Simulation summary

Q: What does AFQMC on cohesion (with the RPA's size correction) give for ScAl(BO3)2 (R-3)?
A: The cohesive energy by AFQMC is 6.78 eV per atom and the share of the cohesive energy that comes from correlation is 28 %.

Q: What does AFQMC on cohesion (with the RPA's size correction) give for LiSiON (Pca2₁, no. 29)?
A: The cohesive energy by AFQMC is 5.57 eV per atom and the share of the cohesive energy that comes from correlation is 33 %.

Q: What does AFQMC on cohesion (with the RPA's size correction) give for ZnAl2O4 spinel (Fd-3m)?
A: The cohesive energy by AFQMC is 5.775 eV per atom and the share of the cohesive energy that comes from correlation is 31 %.